At the PBEsol level, Al3 P3 S3 Tl2 (Pmm2) shows a unit cell volume (11 atoms) of 258.3 Å³.